First-principles data

Formula	Space group	Theory	Remark	Result
Ba2Pd6InB	Fm-3m	r2SCAN	-	cell volume V (40 atoms) 864.0 Å³; volume per atom 21.60 Å³
Sr₂CoO₃	C2/m	r2SCAN+U	-	volume of the conventional unit cell (12 atoms) 177.4 Å³
Li₂InMnSe₄	P2/m	PBEsol	-	cell volume 157.4 Å³; number of formula units Z 1
zinc-blende mercuric selenide	F-43m	PBE	-	unit-cell volume 245.8 Å³; number of atoms in the cell 8; volume per atom 30.72 Å³
V₃MoGe₈	Immm	PET-OMat-S (machine-learned potential)	-	cell volume (Z = 2) 360.6 Å³; volume per atom 15.03 Å³
In₂Hf₂(Se₂)(P₂Se₆)Se₄	P-1	r2SCAN+rVV10	-	unit-cell volume (36 atoms) 929.5 Å³
Ti₂Nb₃Te₄	C2/m	r2SCAN	-	conventional cell volume (18 atoms) 394.4 Å³
barium peroxide	Cmcm	sX-LDA	-	unit cell volume (Z = 4) 229.9 Å³; volume per atom 19.16 Å³
Sr₂MnSbSe₅	Cmc2₁	r2SCAN+rVV10	-	volume of the conventional unit cell 956.9 Å³; number of atoms in the cell 36
Rb₂K₃NaO₂Te	Pmm2	SCAN+rVV10	doubtful: the cell isn't fully relaxed	cell volume V 291.8 Å³; number of formula units Z 1; volume per atom 32.42 Å³
ordered Al₀.₄In₀.₆P₀.₈Sb₀.₂	R3m	SCAN+rVV10	-	volume of the conventional unit cell (hexagonal axes) 742.8 Å³; number of atoms in the cell 30
WGe	P-6m2	PBE	-	unit-cell volume (2 atoms) 32.24 Å³